Calculated properties

MgP2 (space group P43212), at 600 K / r2SCAN / median free path (heat carriers): 59 nm / median speed (heat carriers): 3.1 km/s / median lifetime (heat carriers): 16 ps